r²SCAN run on La(CN2)F (space group P63/mmc) finished: maximum phonon frequency ω_max at the Gamma point (no NAC) = 2182 cm^-1, position of the strongest Raman peak between 120 and 400 cm⁻¹ = 190 cm^-1, differential Raman cross-section per unit volume of the most intense peak between 120 and 400 cm⁻¹ = 1053.3 10⁻⁹ per cm and steradian, Raman efficiency summed over all non-longitudinal modes between 120 and 400 cm⁻¹ = 1095.4 10⁻⁹ per cm and steradian, peak area of the strongest Raman mode in the 120–400 cm⁻¹ region normalized to the area of the entire spectrum = 88 %